{"formula": "CoAlSi", "sg": "P21/m", "xc": "LDA", "lowest optical phonon frequency at Γ (imaginary shown as negative) [cm^-1]": 187.4}
{"formula": "Mg6Te5Se", "sg": "C2/m", "case": "-2.4% uniaxial strain along [010]", "xc": "WC", "computed minimum direct energy gap [eV]": 0.710}